First-principles data

monoclinic copper monoxide (temperature: 300) was studied in r2SCAN+U, where its r2SCAN+U BTE 4ph share of heat-carrying phonon scattering at room temperature equals 7.5 % and its mean free path at which the normalized cumulative κph reaches 0.5 at room temperature in r²SCAN+U BTE calculations equals 69.1 nm. Within r2SCAN+U, rhombohedral NiMgO2 (space group #166) (temperature: 300, grain: 20) is found to have a r2SCAN+U BTE 4ph share of heat-carrying phonon scattering at room temperature of 6.0 % and a mean free path at which the normalized cumulative κph reaches 0.5 at room temperature in r²SCAN+U BTE calculations of 47.0 nm.